Computed values

According to DFT-r2SCAN, MgPt₂Ni in P4/mmm, no. 123 (antiferromagnetic order between adjacent (001) planes) has a magnetization M of 0.00 μB per atom.

According to HSE12, Sr₂NiTaO₆ in Fm-3m, no. 225 has a highest spin magnetic moment among all atomic sites of 1.260 μB.

At the DFT-r2SCAN level, a-B₀.₅₇Ca₀.₁₈Si₀.₁₆Al₀.₀₉O₁.₄₉ (remark: a learned potential made the glass) shows an ε(0) of 6.196.

At the DFT-r2SCAN level, SrNi₅Zn₇ in Imm2, no. 44 shows an ε_2^inter(0.5 eV) of 105, an ε_2^inter(0.75 eV) of 56, an ε_2^inter(1 eV) of 39, an ε_2^inter(1.25 eV) of 28, an ε_2^inter(1.5 eV) of 22 and an ε_2^inter(2 eV) of 17.

According to r²SCAN+D3(BJ)-ATM, the (010) surface of HfTi2Sb in Cmcm (10.0 Å film) has a DOS within ~0.2 eV of E_F of 0.995 states/eV per atom.

At the DFT-HSE06 level, the Pt interstitial in a-Si₃N₄ (averaged over sites) (remark: this method missed its lab check in oxides; a learned potential made the glass; often inside a band) shows a vertical transition level (+1 → +2) relative to the valence band maximum of -0.36 eV and an E_CBM − ε_vert(+1→+2) of 4.59 eV.

According to r²SCAN+rVV10, ordered Cs₀.₅Li₀.₅PmS₂ in Cmcm, no. 63 (remark: 4f levels left out) has an E_hull of 0.0 meV atom⁻¹ and a density ρ of 4.44 g/cm3.

At the HSE06 with spin–orbit coupling level, WS₂ (tungsten disulphide) in P-6m2, no. 187 shows an undoped a-axis Seebeck coefficient at 900 K of -176 μV/K.

At the DFT-r2SCAN level, ScPtZn in Cmcm (remark: without LO-TO splitting) shows a highest phonon wavenumber at q = 0 (without LO–TO splitting) of 244 cm⁻¹.

At the DFT-r2SCAN level, La₂ScVS₆ in P2₁/c, no. 14 shows a local magnetic moment on V of 1.71 μB.

At the r²SCAN+rVV10 level, Pd₄S(110) [P-42₁c]/BeO(10-10) [P6₃mc] shows a shortest distance across the interface of 2.12 angstrom and an interface dipole barrier of 0.16 eV.

According to HSE06 with spin–orbit coupling, a GaAs/GaAs₀.₈₁₂₅Sb₀.₁₈₇₅ heterostructure on a (110) GaAs substrate has a ΔE_c (second layer relative to the first layer) of 0.053 eV, a ΔE_v (first layer relative to the second layer) of -0.316 eV, a calculated band gap E_g of the first layer of 1.304 eV and a calculated band gap E_g of the second layer of 1.042 eV.

According to DFT-r2SCAN, RuCuZnGa in Pmmm has a N_4d(E_F) of Ru in states/(eV·Ru atom) of 0.72, a N_3d(E_F) of Cu in states/(eV·Cu atom) of 0.11, a N_3d(E_F) of Zn in states/(eV·Zn atom) of 0.013, a N_4s(E_F) of Ga in states/(eV·Ga atom) of 0.027 and a N_4p(E_F) of Ga in states/(eV·Ga atom) of 0.29.

At the r²SCAN+rVV10 level, ordered In₀.₅Al₀.₅S in C2/m, no. 12 (temp. 300 K) shows a percentage ratio of third-order to harmonic forces under classical thermal sampling of 19, a 4ph percentage of the scattering rate of heat-carrying modes of 21 and a percentage of κ_lat carried by phonon coherences of 9.

At the r²SCAN with HSE06 band edges level, O vacancy in Ba2LaSbO6 in R-3 (remark: further charges may be stable) shows a no-phonon line energy for electron trapping by the defect in charge state +1 of 2.98 eV, a relaxation energy for electron capture in charge state +1 of 1.27 eV, an average phonon energy for electron capture in charge state +1 of 52 meV, a lower bound to the Huang-Rhys S factor for electron capture at a centre in charge state +1 of 24.2, a classical electron capture barrier for charge state +1 of 0.58 eV and an emission maximum assuming radiative electron capture by a center of charge +1 of 1.71 eV.

According to DFT-r2SCAN, Ca₃Au in Pnma, no. 62 has a plasma energy of 2.87 eV, an RMS Fermi velocity of 3.49 ×10⁵ m/s, a product of resistivity and mean free path of 22.5 ×10⁻¹⁶ Ω m², a smallest intraband plasma frequency of 2.70 eV, a ħω_p (max) of 3.11 eV and a product of bulk resistivity and mean free path (ρ_0λ) along the optimal axis of 19.4 ×10⁻¹⁶ Ω m².